{"compound": "RuAg₆Pd₂", "space_group": "No. 71", "method": "PET-OMat-S (machine-learned potential)", "unit cell volume [Å³]": 302.7, "number of atoms in the cell": 18}
{"compound": "CdZnPBr", "space_group": "No. 33", "method": "r2SCAN meta-GGA", "volume of the unit cell [Å³]": 425.9, "number of atoms in the cell": 16}
{"compound": "KAg₂PSe₄", "space_group": "No. 121", "method": "PET-OMat-S+D3(BJ) (machine-learned potential)", "conventional cell volume (16 atoms) [Å³]": 401.0}
{"compound": "HfAuAl", "space_group": "No. 216", "method": "r²SCAN+rVV10", "conventional cell volume (12 atoms) [Å³]": 242.0, "volume per atom [Å³]": 20.17}
{"compound": "ZrW₂B₆", "space_group": "No. 166", "method": "DFT (PBEsol)", "unit-cell volume (hexagonal axes, Z = 3) [Å³]": 252.7}
{"compound": "Ca₄RhZn₃", "space_group": "No. 25", "method": "r2SCAN meta-GGA", "volume of the unit cell [Å³]": 200.6, "number of atoms in the cell": 8}
{"compound": "MgHfN₂", "space_group": "No. 166", "method": "r2SCAN meta-GGA", "unit cell volume (hexagonal axes) [Å³]": 134.5, "number of atoms in the cell": 12}
{"compound": "LiBiSe₂", "space_group": "No. 227", "method": "r2SCAN meta-GGA", "unit cell volume (64 atoms) [Å³]": 1559}